La2IrAuC [P4/mmm]; DFT (r2SCAN); E_above_hull 0.0 meV per atom; cohesive energy 5.93 eV per atom; electronic density of states at the Fermi level N(E$_{F}$) 0.41 per eV per atom; unrenormalized Sommerfeld coefficient γ$_{0}$ 4.80 mJ/(mol K²); density ρ 10.1 g/cm3; formation energy per atom including spin-orbit coupling -0.723 eV per atom
CaYPd$_{2}$P$_{2}$ [P$\bar{3}$m1]; DFT (r2SCAN); E_above_hull 0.0 meV per atom; cohesive energy 4.81 eV per atom; electronic density of states at the Fermi level N(E$_{F}$) 0.20 per eV per atom; unrenormalized Sommerfeld coefficient γ$_{0}$ 2.88 mJ/(mol K²); density ρ 5.79 g/cm3
La$_{6}$SCl$_{8}$ [R$\bar{3}$]; r2SCAN+rVV10; E_above_hull 50 meV per atom; cohesive energy 4.94 eV per atom; electronic density of states at the Fermi level N(E$_{F}$) 0.48 per eV per atom; unrenormalized Sommerfeld coefficient γ$_{0}$ 17.1 mJ/(mol K²); density ρ 4.63 g/cm3
La2Pd4InSb3 [P-4m2]; DFT (r2SCAN); E_above_hull 12 meV per atom; cohesive energy 4.39 eV per atom; electronic density of states at the Fermi level N(E$_{F}$) 0.38 per eV per atom; unrenormalized Sommerfeld coefficient γ$_{0}$ 9.0 mJ/(mol K²); density ρ 8.66 g/cm3; formation energy per atom including spin-orbit coupling -0.957 eV per atom
ZrTaRu$_{2}$Si$_{2}$ [Pm]; DFT (r2SCAN); E_above_hull 26 meV per atom; cohesive energy 6.76 eV per atom; electronic density of states at the Fermi level N(E$_{F}$) 0.45 per eV per atom; unrenormalized Sommerfeld coefficient γ$_{0}$ 6.42 mJ/(mol K²); density ρ 9.66 g/cm3; formation energy per atom including spin-orbit coupling -0.828 eV per atom
Fe$_{4}$Ni [I4/m]; DFT (r2SCAN); E_above_hull 11 meV per atom; cohesive energy 4.71 eV per atom; electronic density of states at the Fermi level N(E$_{F}$) 0.62 per eV per atom; unrenormalized Sommerfeld coefficient γ$_{0}$ 7.35 mJ/(mol K²); density ρ 8.07 g/cm3
V$_{4}$MnRu$_{5}$ [P4/mmm]; DFT (r2SCAN); E_above_hull 13 meV per atom; cohesive energy 5.66 eV per atom; electronic density of states at the Fermi level N(E$_{F}$) 0.77 per eV per atom; unrenormalized Sommerfeld coefficient γ$_{0}$ 18.1 mJ/(mol K²); density ρ 9.40 g/cm3
Sc$_{6}$Ge$_{2}$SbSe$_{3}$ [C2/m]; DFT (r2SCAN); E_above_hull 18 meV per atom; cohesive energy 4.95 eV per atom; electronic density of states at the Fermi level N(E$_{F}$) 0.21 per eV per atom; unrenormalized Sommerfeld coefficient γ$_{0}$ 6.0 mJ/(mol K²); density ρ 4.95 g/cm3; formation energy per atom including spin-orbit coupling -1.445 eV per atom
CoNi$_{2}$Rh [I4/mmm]; DFT (r2SCAN); E_above_hull 10 meV per atom; cohesive energy 4.87 eV per atom; electronic density of states at the Fermi level N(E$_{F}$) 0.74 per eV per atom; unrenormalized Sommerfeld coefficient γ$_{0}$ 6.96 mJ/(mol K²); density ρ 9.97 g/cm3
Ba2SrSn2Sb4 [C2/m]; r2SCAN+rVV10; E_above_hull 52 meV per atom; cohesive energy 3.52 eV per atom; electronic density of states at the Fermi level N(E$_{F}$) 0.30 per eV per atom; unrenormalized Sommerfeld coefficient γ$_{0}$ 6.39 mJ/(mol K²); density ρ 5.69 g/cm3; formation energy per atom including spin-orbit coupling -0.800 eV per atom
Nd$_{5}$Zr$_{3}$Ni$_{16}$As$_{12}$ [P$\bar{6}$2m]; DFT (r2SCAN); E_above_hull 0.0 meV per atom; electronic density of states at the Fermi level N(E$_{F}$) 0.50 per eV per atom; unrenormalized Sommerfeld coefficient γ$_{0}$ 42.5 mJ/(mol K²); density ρ 8.36 g/cm3
Rh2Pd2Pt3 [C2/m]; DFT (r2SCAN); E_above_hull 25 meV per atom; cohesive energy 5.17 eV per atom; electronic density of states at the Fermi level N(E$_{F}$) 1.28 per eV per atom; unrenormalized Sommerfeld coefficient γ$_{0}$ 21.07 mJ/(mol K²); density ρ 16.08 g/cm3; formation energy per atom including spin-orbit coupling -0.013 eV per atom
Y$_{6}$Pd$_{2}$S [P2$_{1}$/c]; DFT (r2SCAN); E_above_hull 27 meV per atom; cohesive energy 4.89 eV per atom; electronic density of states at the Fermi level N(E$_{F}$) 0.86 per eV per atom; unrenormalized Sommerfeld coefficient γ$_{0}$ 18.27 mJ/(mol K²); density ρ 5.41 g/cm3
La3RuC3 [Cmcm]; DFT (r2SCAN); E_above_hull 114 meV per atom; cohesive energy 6.09 eV per atom; electronic density of states at the Fermi level N(E$_{F}$) 0.55 per eV per atom; unrenormalized Sommerfeld coefficient γ$_{0}$ 9.10 mJ/(mol K²); density ρ 6.79 g/cm3
Cu$_{3}$FeS$_{8}$ [R$\bar{3}$]; DFT (r2SCAN); E_above_hull 21 meV per atom; cohesive energy 3.59 eV per atom; electronic density of states at the Fermi level N(E$_{F}$) 0.36 per eV per atom; unrenormalized Sommerfeld coefficient γ$_{0}$ 10.3 mJ/(mol K²); density ρ 4.55 g/cm3; vs lab value: Cu3FeS8 (fukuchilite, pyrite group, Pa-3): density 4.8 g/cm³ (calculated from X-ray cell)
FeIr$_{2}$ [Cmcm]; DFT (r2SCAN); E_above_hull 52 meV per atom; cohesive energy 6.39 eV per atom; electronic density of states at the Fermi level N(E$_{F}$) 0.81 per eV per atom; unrenormalized Sommerfeld coefficient γ$_{0}$ 5.70 mJ/(mol K²); density ρ 17.91 g/cm3; formation energy per atom including spin-orbit coupling -0.094 eV per atom
Nb$_{3}$V$_{3}$Sn$_{2}$ [R32]; DFT (r2SCAN); E_above_hull 42 meV per atom; cohesive energy 5.12 eV per atom; electronic density of states at the Fermi level N(E$_{F}$) 0.76 per eV per atom; unrenormalized Sommerfeld coefficient γ$_{0}$ 14.32 mJ/(mol K²); density ρ 8.10 g/cm3; formation energy per atom including spin-orbit coupling -0.146 eV per atom
Ho$_{3}$Cu$_{4}$Sn$_{4}$ [Immm]; DFT (r2SCAN) (remark: 4f levels left out); E_above_hull 10 meV per atom; electronic density of states at the Fermi level N(E$_{F}$) 0.19 per eV per atom; unrenormalized Sommerfeld coefficient γ$_{0}$ 5.0 mJ/(mol K²); density ρ 9.13 g/cm3; formation energy per atom including spin-orbit coupling -0.555 eV per atom
NdOs$_{2}$B$_{2}$ [Fddd]; DFT (r2SCAN) (remark: 4f levels left out); E_above_hull 0.0 meV per atom; electronic density of states at the Fermi level N(E$_{F}$) 0.34 per eV per atom; unrenormalized Sommerfeld coefficient γ$_{0}$ 4.05 mJ/(mol K²); density ρ 12.03 g/cm3; formation energy per atom including spin-orbit coupling -0.506 eV per atom
Pd$_{8}$AuAl$_{2}$ [Immm]; DFT (r2SCAN); E_above_hull 31 meV per atom; cohesive energy 4.42 eV per atom; electronic density of states at the Fermi level N(E$_{F}$) 0.38 per eV per atom; unrenormalized Sommerfeld coefficient γ$_{0}$ 9.8 mJ/(mol K²); density ρ 10.92 g/cm3; formation energy per atom including spin-orbit coupling -0.471 eV per atom
TlAuNpTe$_{3}$ [P2$_{1}$/m]; r2SCAN+rVV10; E_above_hull 47 meV per atom; cohesive energy 3.76 eV per atom; electronic density of states at the Fermi level N(E$_{F}$) 0.34 per eV per atom; unrenormalized Sommerfeld coefficient γ$_{0}$ 4.74 mJ/(mol K²); density ρ 8.71 g/cm3; formation energy per atom including spin-orbit coupling -0.618 eV per atom
Au$_{5}$ZnIn [Cmcm]; DFT (r2SCAN); E_above_hull 23 meV per atom; cohesive energy 3.14 eV per atom; electronic density of states at the Fermi level N(E$_{F}$) 0.25 per eV per atom; unrenormalized Sommerfeld coefficient γ$_{0}$ 4.20 mJ/(mol K²); density ρ 15.24 g/cm3; formation energy per atom including spin-orbit coupling -0.144 eV per atom
Mo$_{2}$Ru$_{5}$GaB$_{2}$ [P4/mbm]; DFT (r2SCAN); E_above_hull 0.0 meV per atom; cohesive energy 6.13 eV per atom; electronic density of states at the Fermi level N(E$_{F}$) 0.30 per eV per atom; unrenormalized Sommerfeld coefficient γ$_{0}$ 7.0 mJ/(mol K²); density ρ 10.57 g/cm3
ZrZn$_{12}$ [I4/mmm]; DFT (r2SCAN); E_above_hull 0.0 meV per atom; cohesive energy 1.95 eV per atom; electronic density of states at the Fermi level N(E$_{F}$) 0.27 per eV per atom; unrenormalized Sommerfeld coefficient γ$_{0}$ 8.2 mJ/(mol K²); density ρ 7.68 g/cm3
CaLa$_{4}$N$_{4}$ [I4/m]; DFT (r2SCAN); E_above_hull 33 meV per atom; cohesive energy 5.43 eV per atom; electronic density of states at the Fermi level N(E$_{F}$) 0.26 per eV per atom; unrenormalized Sommerfeld coefficient γ$_{0}$ 5.58 mJ/(mol K²); density ρ 5.91 g/cm3
Ag6AuGe [Amm2]; DFT (r2SCAN); E_above_hull 74 meV per atom; cohesive energy 3.02 eV per atom; electronic density of states at the Fermi level N(E$_{F}$) 0.27 per eV per atom; unrenormalized Sommerfeld coefficient γ$_{0}$ 5.12 mJ/(mol K²); density ρ 10.99 g/cm3; formation energy per atom including spin-orbit coupling 0.042 eV per atom
ordered V$_{2}$W$_{2.5}$Mo$_{0.5}$ [C2/m]; DFT (r2SCAN); E_above_hull 18 meV per atom; cohesive energy 6.50 eV per atom; electronic density of states at the Fermi level N(E$_{F}$) 0.63 per eV per atom; unrenormalized Sommerfeld coefficient γ$_{0}$ 7.40 mJ/(mol K²); density ρ 13.66 g/cm3; formation energy per atom including spin-orbit coupling -0.074 eV per atom
CaLa$_{2}$Pd$_{3}$ [P4/mmm]; DFT (r2SCAN); E_above_hull 58 meV per atom; cohesive energy 4.46 eV per atom; electronic density of states at the Fermi level N(E$_{F}$) 0.55 per eV per atom; unrenormalized Sommerfeld coefficient γ$_{0}$ 7.86 mJ/(mol K²); density ρ 7.41 g/cm3
Mo8Mn [I4/mmm]; DFT (r2SCAN); E_above_hull 47 meV per atom; cohesive energy 5.32 eV per atom; electronic density of states at the Fermi level N(E$_{F}$) 0.65 per eV per atom; unrenormalized Sommerfeld coefficient γ$_{0}$ 13.77 mJ/(mol K²); density ρ 9.84 g/cm3
YZr3Zn4 [R-3m]; DFT (r2SCAN); E_above_hull 48 meV per atom; cohesive energy 3.67 eV per atom; electronic density of states at the Fermi level N(E$_{F}$) 0.63 per eV per atom; unrenormalized Sommerfeld coefficient γ$_{0}$ 12.00 mJ/(mol K²); density ρ 6.72 g/cm3
Sc$_{5}$Co$_{2}$Zn [I4/mcm]; DFT (r2SCAN); E_above_hull 74 meV per atom; cohesive energy 4.07 eV per atom; electronic density of states at the Fermi level N(E$_{F}$) 0.67 per eV per atom; unrenormalized Sommerfeld coefficient γ$_{0}$ 12.64 mJ/(mol K²); density ρ 4.52 g/cm3
Ca2CuAg [P4/mmm]; DFT (r2SCAN); E_above_hull 78 meV per atom; cohesive energy 2.86 eV per atom; electronic density of states at the Fermi level N(E$_{F}$) 0.76 per eV per atom; unrenormalized Sommerfeld coefficient γ$_{0}$ 7.20 mJ/(mol K²); density ρ 4.44 g/cm3